* triclinic LiAgIn$_2$Se$_3$S (P1, No. 1): LAK (remark: doubtful: it includes the strain energy of another functional's geometry) energy of mixing from LiAgIn2S4 and LiAgIn2Se4 in the I-4 structure 2.853 meV/atom